First-principles data

DFT (r2SCAN) run on BaCrH6Ru [#9] finished: unit cell volume = 411.1 Å³, number of atoms in the cell = 36